2Ha-TaSe2, +0.8% uniaxial strain along [1-100] | r2SCAN+D3(BJ) | lowest Γ-point phonon frequency excluding acoustic modes (imaginary reported as negative): 17.22 cm-1